Calculated properties

## K3CaIr2O9 (space group P63/mmc)
r2SCAN results
mean Bader basin volume (K): 18.9 Å³
mean Bader basin volume (Ca): 11.3 Å³
mean Bader basin volume (Ir): 10.5 Å³
mean Bader basin volume (O): 14.9 Å³

## Y₃Pt₂Ag (space group Cmmm, no. 65)
r2SCAN results
mean Bader basin volume (Y): 15.2 Å³
mean Bader basin volume (Pt): 29.8 Å³
mean Bader basin volume (Ag): 26.2 Å³

## Y₅Rh₆In (space group Immm, no. 71)
r2SCAN results
mean Bader basin volume (Y): 14.1 Å³
mean Bader basin volume (Rh): 23.6 Å³
mean Bader basin volume (In): 18.5 Å³

## CsFePaO₅ (space group C2/c, no. 15)
r2SCAN+U results
mean Bader basin volume (Cs): 33.4 Å³
mean Bader basin volume (Fe): 9.8 Å³
mean Bader basin volume (Pa): 16.0 Å³
mean Bader basin volume (O): 16.5 Å³

## Sc₄PTeSe₂ (space group P2/m, no. 10)
r2SCAN results
mean Bader basin volume (Sc): 11.5 Å³
mean Bader basin volume (P): 28.8 Å³
mean Bader basin volume (Te): 34.8 Å³
mean Bader basin volume (Se): 30.3 Å³

## Ni4CoO8 (space group C2/m)
r2SCAN+U results
mean Bader basin volume (Ni): 7.5 Å³
mean Bader basin volume (Co): 7.0 Å³
mean Bader basin volume (O): 11.6 Å³

## Nb6Ni16Ge7 (space group Fm-3m)
r2SCAN results
mean Bader basin volume (Nb): 14.8 Å³
mean Bader basin volume (Ni): 11.7 Å³
mean Bader basin volume (Ge): 13.0 Å³

## CuTiVS4 (space group Pmma)
r2SCAN results
mean Bader basin volume (Cu): 13.2 Å³
mean Bader basin volume (Ti): 8.9 Å³
mean Bader basin volume (V): 9.6 Å³
mean Bader basin volume (S): 22.7 Å³

## Ni3Pd3S8 (space group R-3m)
r2SCAN results
mean Bader basin volume (Ni): 9.4 Å³
mean Bader basin volume (Pd): 17.6 Å³
mean Bader basin volume (S): 18.7 Å³

## Cu₈O₇ (space group I4̄m2, no. 119)
r2SCAN+U results
mean Bader basin volume (Cu): 11.5 Å³
mean Bader basin volume (O): 11.0 Å³

## FeNi₃ (space group Imm2, no. 44)
r2SCAN results
mean Bader basin volume (Fe): 10.3 Å³
mean Bader basin volume (Ni): 11.0 Å³

## LaMg₂Zn₃ (space group P6/mmm, no. 191)
r2SCAN results
mean Bader basin volume (La): 26.6 Å³
mean Bader basin volume (Mg): 6.8 Å³
mean Bader basin volume (Zn): 27.3 Å³

## BaCoO₃ (space group Cmcm, no. 63)
r2SCAN+U results
mean Bader basin volume (Ba): 24.2 Å³
mean Bader basin volume (Co): 7.6 Å³
mean Bader basin volume (O): 14.6 Å³

## Y6NiS5 (space group C2/m)
r2SCAN results
mean Bader basin volume (Y): 15.4 Å³
mean Bader basin volume (Ni): 28.9 Å³
mean Bader basin volume (S): 27.3 Å³

## cubic ZnZrF₆
r2SCAN results
mean Bader basin volume (Zn): 8.4 Å³
mean Bader basin volume (Zr): 9.9 Å³
mean Bader basin volume (F): 16.4 Å³

## Cu4HfS4 (space group I-42m)
r2SCAN results
mean Bader basin volume (Cu): 14.1 Å³
mean Bader basin volume (Hf): 12.8 Å³
mean Bader basin volume (S): 23.6 Å³